Computed values

When B1 Ir2 Ni1 Sc1 (P4/mmm) is calculated with SevenNet-0 (machine-learned potential), the cell volume is 69.78 Å³ and the number of formula units Z is 1.

We ran DFT (PBEsol) on Au1 Bi1 Cs3 Rb2 Sb1 (R3m) and found that its cell volume (hexagonal axes) is 1022 Å³ and its number of formula units Z is 3.

We ran DFT (PBEsol) on Cu2 S5 Y2 Zn1 (Cm) and found that its cell volume (Z = 2) is 413.3 Å³.

When Au2 Cd1 Se4 Sn1 (I4̄2m) is calculated with DFT (PBEsol), the cell volume (Z = 2) is 433.3 Å³.

When Au3 Cr1 (Pm3̄m) is calculated with r2SCAN meta-GGA, the cell volume is 68.39 Å³, the number of atoms in the cell is 4 and the volume per atom is 17.10 Å³.

We ran PET-MAD-S 1.6 (machine-learned potential) on Al1 Rb1 Si1 (P6̄m2) and found that its cell volume is 90.26 Å³, its number of formula units Z is 1 and its volume per atom is 30.09 Å³.

When HfMoN2 (P-6m2) is calculated with DFT (PBEsol), the cell volume (Z = 1) is 42.81 Å³ and the volume per atom is 10.70 Å³.

We ran MACE-MPA-0 (machine-learned potential) on Cd2Zn3Hg3S6Se2 (P1) and found that its cell volume is 399.7 Å³ and its number of atoms in the cell is 16.